First-principles data

Cr3GaC (space group Pm-3m), (110) surface, ending in half a plane of Cr over CrGaC by r2SCAN meta-GGA => specific surface energy 2.10 J/m²
Ba-Zn-In compound BaZnIn3 (space group I4mm), (100) face, 9.4 Å thick by SCAN+rVV10 (remark: doubtful: it includes the strain energy of another functional's geometry) => specific surface energy 0.82 J/m²
(810) ordered Hg0.5Cd0.5Te surface (space group Pnma) by r2SCAN+rVV10 (remark: perhaps lowered by a distortion) => specific surface energy 0.34 J/m²
lanthanum gallium silicide (La3GaSi) (space group P2_1/m), (010) face, 7.3 Å thick by r2SCAN meta-GGA (remark: doubtful: it includes the strain energy of another functional's geometry) => specific surface energy 0.98 J/m²
manganese germanide (Mn13Ge2) (space group P-1), (001) face by r2SCAN meta-GGA => specific surface energy 1.48 J/m²
lanthanum copper telluride (LaCuTe2) (space group P2_1/c), (111) face by r2SCAN+rVV10 => specific surface energy 0.54 J/m²
(110) VSbO5 surface (space group C2/c), terminated by O (out of VO) over V (out of VO) and O by r2SCAN meta-GGA => specific surface energy 0.73 J/m²
(0001) LaPdSbO6 surface (space group P-31c), terminated by a half-occupied layer of La over 3 O by r2SCAN meta-GGA => specific surface energy 1.37 J/m²
(10-11) Y7In2CN4 surface (space group P-3m1) by r2SCAN meta-GGA => specific surface energy 1.25 J/m²
(001) chalcopyrite MnGeP2 surface by r2SCAN meta-GGA (remark: may be polar) => specific surface energy 1.19 J/m²
Li-Tm-Ni compound Li3TmNi8 (space group R3m), (0001) face, spin-unpolarized by r2SCAN meta-GGA => specific surface energy 1.64 J/m²
lanthanum germanide (La5Ge6) (space group Cmmm), (010) face by r2SCAN meta-GGA => specific surface energy 0.70 J/m²
Sr3As4 (space group Fdd2), (111) surface by r2SCAN meta-GGA => specific surface energy 0.55 J/m²
Zr4CrZn3 (space group P4/mmm), (110) surface, 6.9 Å film by DFT-LDA (remark: doubtful: it includes the strain energy of another functional's geometry) => specific surface energy 2.17 J/m²
titanium copper antimonide (Ti5CuSb2) (space group I4/mcm), (100) face, terminated by Ti over Sb by r2SCAN meta-GGA => specific surface energy 1.38 J/m²
yttrium nickel germanide (YNiGe) (space group Pnma), (100) face, terminated by Y over NiGe by r2SCAN meta-GGA => specific surface energy 1.64 J/m²